DFT results

Compound, Space group, Method, States at the Fermi level [per eV per atom]
SrPdPtSn2, I-4m2, DFT-r2SCAN, 0.49